DFT results

Compound & System & Method & Remark & Energy change on moving the impurity from bulk silicon to the interface [eV] & Segregation energy E_seg from the CoSi2 interior [eV] \\
\hline
type-A CoSi2(111)/Si(111) interface with As substituted for Si & 0.65×10¹⁴ per cm² & r²SCAN & the contact is strongly strained; an idealized interface; this method failed its lab check & -0.33 & -0.55 \\